{"compound": "FeCO3", "space_group": "C2/c", "system": "at 600 K", "method": "r2SCAN+U", "κL ∥ a (within one 100 nm grain) [W/mK]": 3.8, "phonon thermal conductivity in the b direction inside one 100 nm grain [W/mK]": 3.4, "intragrain lattice thermal conductivity along c for a grain size of 100 nm [W/mK]": 3.4}
{"compound": "Sr6YGa(BO3)6", "space_group": "R-3", "system": "at 600 K", "method": "r2SCAN meta-GGA", "κL ∥ a (within one 100 nm grain) [W/mK]": 1.2, "phonon thermal conductivity in the b direction inside one 100 nm grain [W/mK]": 1.2, "intragrain lattice thermal conductivity along c for a grain size of 100 nm [W/mK]": 1.4}